Q: What does r2SCAN give for YZrRu2 (P4/mmm)?
A: The real part of the dielectric constant at a wavelength of 633 nm is 0.63 and the imaginary part of the relative permittivity at 633 nm is 20.

Task: estimate the r2SCAN result for PdPt2Ga6 (No. 164).
Answer: real part of the dielectric constant at a wavelength of 633 nm -14 and imaginary part of the relative permittivity at 633 nm 6.3